Simulation summary

Compound & Symmetry & Theory & Effective mass of electrons [m_0] \\
\hline
Au1 Cu2 Rb1 S2 & C2/m, #12 & r2SCAN+rVV10 & 0.46 \\